Cd4Te3Se (P-43m), interstitial Te
functional: r2SCAN+rVV10 with HSE06 band edges
emission FWHM at room temperature for electron capture in charge state +1: 0.28 eV

V4CaNa2O12 (P4/nbm)
functional: r2SCAN shifted to the HSE06 gap
threshold energy for direct absorption of 1 per micrometer: 4.54 eV
theoretical absorption threshold measured from the band-gap energy: 0.10 eV
threshold energy for direct absorption of 10 per micrometer: 4.74 eV
direct contribution to the absorption coefficient at 589 nm: 0.00 per μm
theoretical maximum power conversion efficiency of a 0.5 μm thick solar cell from direct absorption: 0.0 %

TiZnBi (I4/mmm), +1.8% shear strain between [110] and [001]
functional: PET-OMat-S (machine-learned potential)
lowest optical-branch frequency at the BZ center (negative for an imaginary mode): 54.39 cm⁻¹

Ag2BaO4 (I4_1/a), free carriers (electrons)
functional: HSE06 + SOC
remark: The electrons are so heavy that they may hop rather than move in bands, which the calculation assumes
thermopower at 900 K for a doping level of 1e+18 cm⁻³: -843 μV K⁻¹
thermopower at 900 K for a doping level of 1e+19 cm⁻³: -645 μV K⁻¹
thermopower at 900 K for a doping level of 1e+20 cm⁻³: -446 μV K⁻¹
thermopower at 900 K for a doping level of 1e+21 cm⁻³: -248 μV K⁻¹

CdHg11Cs12Sb12Se36 (Cm), (010) surface plane
functional: DFT (r2SCAN)
γ_surf: 0.2 J/m²

ThCuTlSe3 (Cmcm)
functional: r2SCAN and r2SCAN+rVV10
highest polar longitudinal optical phonon frequency: 223 cm⁻¹

Sc3InO6 (Pcca)
functional: DFT (r2SCAN)
elastic shear modulus: 78 GPa
tensile modulus: 205 GPa

CaAgGa (Pnma)
functional: DFT (r2SCAN)
CIELAB lightness: 83
colour parameter a*: -3
CIELAB b*: -1
CIELAB chroma C*: 3

AlPtY2 (Amm2)
functional: PET-MAD-S 1.6 (machine-learned potential)
K0: 75 GPa

BiAl2Se4 (P4/nnc), at 300 K
functional: r2SCAN+rVV10
κL: 3.3 W/m·K
κL (isotopically pure): 3.3 W/m·K
lattice thermal conductivity at a grain size of 100 nm: 1.9 W/m·K
lattice thermal diffusivity: 2.3 mm²/s
constant-volume volumetric heat capacity ρc_v: 1.41 MJ/(m³ K)
anharmonic phonon line width in % of frequency (heat-capacity-weighted average): 1.1

MoInOF2 (P4/mmm)
functional: r2SCAN+U
remark: has imaginary modes; without LO-TO splitting
top zone-centre optical mode: 497 cm⁻¹

BiSrS2F (P4/nmm), hole-type charge carriers
functional: HSE06 + SOC
(S²σ/τ)_max at room temperature: 16 ×10¹⁰ W/(m K² s)
(S²σ/τ)_max at T = 600 K: 24 ×10¹⁰ W/(m K² s)
(S²σ/τ)_max at T = 900 K: 34 ×10¹⁰ W/(m K² s)

Bi2RaO6 (P-31m)
functional: DFT-PBEsol
ε(0): 12

Al8MgY3 (P3m1)
functional: DFT (r2SCAN)
zz component of the Mg electric-field-gradient tensor in its principal axis system: -0.34 ×10²¹ V/m²
electric field gradient asymmetry η at the magnesium nucleus: 0.00
Mg quadrupolar coupling magnitude: 1.62 MHz
highest-frequency Mg NQR line: 0.485 MHz

amorphous Si0.68Al0.32Ox
functional: r2SCAN+rVV10
remark: a learned potential made the glass; this method failed its lab check; its conductivities tend to be low
kAF (T = 100 K): 0.440 W/m·K
kAF (T = 150 K): 0.619 W/m·K
kAF (T = 200 K): 0.746 W/m·K
kAF (T = 250 K): 0.838 W/m·K
kAF (T = 400 K): 1.00 W/m·K
kAF (T = 500 K): 1.06 W/m·K

Ga0.255Al0.745As (F-43m), random alloy
functional: DFT (r2SCAN)
mean nearest-neighbour Ga–As distance: 2.46 Å
mean nearest-neighbour Al–As distance: 2.46 Å

Cr3Fe3GeAs2 (P-62m)
functional: DFT (r2SCAN)
CIELAB lightness: 73
colour parameter a*: 0.00
CIELAB b*: 1
CIELAB chroma C*: 1

Co2Ca3Si4O14 (Cm)
functional: hybrid DFT (HSE06)
largest sphere-integrated Co moment magnitude: 2.95 μB
largest sphere-integrated O moment magnitude: 0.17 μB

GaZnMn2 (Fm-3m)
functional: PBEsol+DMFT
long-time d-shell moment in the paramagnet (maximum over sites): 3.113 μB
largest instantaneous d-shell moment m_inst: 3.346 μB

RhCo8 (I4/mmm)
functional: DFT (r2SCAN)
local magnetic moment on Rh: 0.85 μB

Ni3P2 (C2/m), (201) surface, no spin
functional: DFT (r2SCAN)
work function φ: 4.8 eV

Ir3Co (Pmmn)
functional: DFT (r2SCAN)
magnetization M: 0.7 μB per atom

Mn2TeSe2 (Immm)
functional: DFT (r2SCAN)
(ρλ)_max (worst transport axis): 35.6 ×10⁻¹⁶ Ω m²
transport spin polarization: 100 %

cristobalite-type germanium oxide (P4_12_12), As-for-Ge substitution
functional: r2SCAN with HSE06 band edges
emission bandwidth at room temperature for hole capture by a center of charge -1: 0.77 eV